Computed values

| Formula | Space group | Case | Functional | Result |
|---|---|---|---|---|
| Ir2Ni(001) surface | Immm | Ni-terminated, with Ir beneath | r²SCAN | work function Φ 4.48 eV |
| Fe5VP6O24 | P1 | - | r²SCAN+U | Js 0.14 T |